Calculated properties

CsTaN2 in I-42d | r²SCAN+rVV10 | unit cell volume: 334.7 Å³ | number of atoms in the cell: 16
MnBr in C2/m | r²SCAN+U | unit cell volume: 216.1 Å³ | number of formula units Z: 4
Zr₅Hf in P6̄2m, hexagonal | r²SCAN | unit cell volume (6 atoms): 139.9 Å³ | volume per atom: 23.31 Å³
BiGaTeSe in Cm, monoclinic | GGA-PBEsol | unit cell volume (24 atoms): 657.1 Å³
gallium(II) sulfide in P6₃mc, hexagonal | SevenNet-l3i5+D3(BJ) (machine-learned potential) | unit cell volume (16 atoms): 342.2 Å³
KAg15Ga16Se24S8 in P1 | HSE | unit cell volume: 1571 Å³ | number of atoms in the cell: 64
AlHf₂O₅ in Cmcm, orthorhombic | r²SCAN | unit cell volume: 389.5 Å³ | number of atoms in the cell: 32
antifluorite Li2S in Fm-3m | GGA-PBEsol | unit cell volume: 180.8 Å³ | number of formula units Z: 4
YScInN3 in P3m1 | PET-OMat-S+D3(BJ) (machine-learned potential) | unit cell volume: 76.44 Å³ | number of atoms in the cell: 6
CuHf₃N in Cmcm, orthorhombic | r²SCAN | unit cell volume (Z = 4): 316.4 Å³
AcTeBr in Pmmn, orthorhombic | r²SCAN+D4 | unit cell volume (Z = 2): 250.1 Å³
CoV₂B₂ in P4/mbm, tetragonal | r²SCAN | unit cell volume: 93.00 Å³ | number of formula units Z: 2
GaInS₂ in P2₁/m, monoclinic | GGA-PBEsol | unit cell volume: 213.7 Å³ | number of formula units Z: 2
PaLiN₂ in Fm3̄m, cubic | r²SCAN | unit cell volume: 171.8 Å³ | number of atoms in the cell: 16
SnY₃N₂ in P6₃/mmc, hexagonal | r²SCAN | unit cell volume (12 atoms): 223.9 Å³
Ti₂TaS₂Se₄ in Cm, monoclinic | rVV10 | unit cell volume: 391.8 Å³ | number of formula units Z: 2